First-principles data

[DFT-LDA] Mg2Pd3O8 (P63mc), neutral O vacancy (next to 3 Pd), 26-atom cell, from the pure elements (remark: doubtful: it includes the strain energy of another functional's geometry): formation energy = 2.2 eV
[PET-OMAD-S (machine-learned potential)] ordered ZnTe₀.₅Se₀.₅ (P4̄m2): mean atomic volume = 25 A^3/atom